Calculated properties

compound	symmetry	system	method	remark	result
orthorhombic NiNbGe	Pnma	(001)-oriented surface, top layer Nb, then Ge	r2SCAN	-	mean of the two principal surface stresses (tension positive) 3.6 N/m
orthorhombic Al2Cu3Nd4Ca4O16	Cmcm	-	r2SCAN linear response	above the gap, and may be far too high	magnon bandwidth from linear-response theory 638 meV